Computed values

DFT (PBEsol) gives Mo2IrSi3 [P4/mmm] a lowest optical phonon at the zone centre (negative if imaginary) of 57.94 cm⁻¹.
DFT (PBEsol) predicts that Ru3CoNi2 [Pmmm] (using the Fe3CoNi2 cell parameters) has a lowest optical phonon at the zone centre (negative if imaginary) of 133.1 cm⁻¹.
hybrid DFT (HSE06) predicts that TiNbVW [F-43m] (under biaxial strain of +1.5% in the (001) plane, other dimensions fixed) has a lowest optical phonon at the zone centre (negative if imaginary) of 128.7 cm⁻¹.
DFT (PBEsol) predicts that MgSr2Al7 [P-4m2] has a lowest optical phonon at the zone centre (negative if imaginary) of 64.63 cm⁻¹, a resistivity from phonons at 300 K (in the basal plane) of 13.92 μΩ cm, a resistivity from phonons at 300 K (along c) of 77.03 μΩ cm, an electron-phonon coupling constant λ of 0.227 and an electrons' mean free path at 300 K of 15.10 nm.
DFT (r2SCAN) gives AgTaF6 (silver hexafluorotantalate) [R-3m] a lowest optical phonon at the zone centre (negative if imaginary) of -54.81 cm⁻¹, a mean electronic relative permittivity of 2.522, a long-wavelength refractive index (mean over directions) of 1.588 and a birefringence (extraordinary less ordinary index) of 0.015.
r2SCAN+D3(BJ)-ATM predicts that Ba2LaTaO6 [R-3] has a lowest optical phonon at the zone centre (negative if imaginary) of 31.73 cm⁻¹, a mean electronic relative permittivity of 4.317, a long-wavelength refractive index (mean over directions) of 2.078 and a birefringence (extraordinary less ordinary index) of -0.027.
PET-MAD-S 1.6 (machine-learned potential) gives LaYCu2Ge2 [P-3m1] a lowest optical phonon at the zone centre (negative if imaginary) of 82.24 cm⁻¹.
DFT (PBEsol) gives Nb2V3Al [R-3m] (under biaxial strain of +2.4% in the (11-20) plane) a lowest optical phonon at the zone centre (negative if imaginary) of 126.1 cm⁻¹.
DFT (PBEsol) predicts that Mg2Pb4S3Se3 [Cm] has a lowest optical phonon at the zone centre (negative if imaginary) of 41.59 cm⁻¹.
DFT (PBEsol) predicts that Ga2Al2P3Sb [R3m] ([0001], [1-100] shear strain component = +4.5%) has a lowest optical phonon at the zone centre (negative if imaginary) of 44.49 cm⁻¹.
DFT (LDA) predicts that Li3PSe4 (lithium tetraselenophosphate) [I-42m] has a lowest optical phonon at the zone centre (negative if imaginary) of 43.26 cm⁻¹, a mean electronic relative permittivity of 5.581, a long-wavelength refractive index (mean over directions) of 2.362 and a birefringence (extraordinary less ordinary index) of 0.102.
rVV10 gives TiZrTaS6 [P3m1] a lowest optical phonon at the zone centre (negative if imaginary) of 25.02 cm⁻¹.